AlFeRuTa (F4̄3m, No. 216), neutral Al-on-Fe antisite defect, periodic cell with 32 atoms by r²SCAN → mean outward displacement of first-shell atoms from the defect site 0.060 Å, maximum host-atom displacement 0.061 Å
elpasolite dicesium sodium yttrium hexachloride, neutral Cl vacancy, periodic cell with 30 atoms by GGA-PBEsol → mean outward displacement of first-shell atoms from the defect site -0.097 Å, maximum host-atom displacement 0.138 Å
Pb6SeTe5 (Pmmm), neutral Pb vacancy (site 2 of 4), 24-atom cell by r²SCAN → mean outward displacement of first-shell atoms from the defect site -0.010 Å, maximum host-atom displacement 0.151 Å
IrPbCsH₆ (P3m1, No. 156), neutral Pb vacancy, periodic cell with 72 atoms by r²SCAN → mean outward displacement of first-shell atoms from the defect site -0.117 Å, maximum host-atom displacement 1.573 Å
Cd₂OS (Pnma, No. 62), neutral Cd vacancy (4-fold site), periodic cell with 32 atoms by r²SCAN (remark: doubtful: the result may have an error that comes from the set-up or the analysis) → mean outward displacement of first-shell atoms from the defect site 0.435 Å
AlGa₃Zn₂O₈ (R3̄m, No. 166), neutral Zn-on-Ga antisite defect, periodic cell with 28 atoms by r²SCAN → mean outward displacement of first-shell atoms from the defect site 0.049 Å, maximum host-atom displacement 0.055 Å
Ni₃Rh₃Nb₂ (Pmmm, No. 47), neutral Ni-on-Rh antisite defect (site 1 of 3), periodic cell with 32 atoms by r²SCAN → mean outward displacement of first-shell atoms from the defect site -0.032 Å, maximum host-atom displacement 0.046 Å
Pd₂PtRu₃Si₃ (Pm, No. 6), neutral Ru-on-Si antisite defect (site 3 of 3), periodic cell with 36 atoms by r²SCAN → mean outward displacement of first-shell atoms from the defect site 0.042 Å, maximum host-atom displacement 0.982 Å
CuPd₃SrB (P6/mmm, No. 191), neutral Cu vacancy, periodic cell with 36 atoms by r²SCAN → mean outward displacement of first-shell atoms from the defect site 0.010 Å, maximum host-atom displacement 0.149 Å
W₂S₂SeTe (P3m1, No. 156), neutral S vacancy (site 2 of 4), periodic cell with 36 atoms by r2SCAN+rVV10 → mean outward displacement of first-shell atoms from the defect site -0.006 Å, maximum host-atom displacement 0.079 Å
MoW₃Ge₂Si₆ (Pm, No. 6), neutral Si vacancy (next to 2 Ge, 3 Si and 5 W), periodic cell with 24 atoms by r²SCAN → mean outward displacement of first-shell atoms from the defect site -0.017 Å, maximum host-atom displacement 0.147 Å
Al₈Rh₂Ti (Immm, No. 71), neutral Al vacancy (next to 7 Al, 3 Rh and 1 Ti), periodic cell with 33 atoms by r²SCAN → mean outward displacement of first-shell atoms from the defect site -0.034 Å, maximum host-atom displacement 0.230 Å
NiLaSiN (P4/nmm, No. 129), neutral Ni vacancy, periodic cell with 32 atoms by r²SCAN → mean outward displacement of first-shell atoms from the defect site -0.019 Å, maximum host-atom displacement 0.067 Å
Bi₃Sr₇O₂ (I4/mmm, No. 139), neutral Bi-on-Sr antisite defect (site 3 of 3), periodic cell with 24 atoms by r²SCAN → mean outward displacement of first-shell atoms from the defect site 0.077 Å, maximum host-atom displacement 0.338 Å
Ga₅In₃Sb₈ (P3m1, No. 156), neutral Sb vacancy (site 8 of 8), periodic cell with 48 atoms by r²SCAN → mean outward displacement of first-shell atoms from the defect site -0.370 Å, maximum host-atom displacement 0.619 Å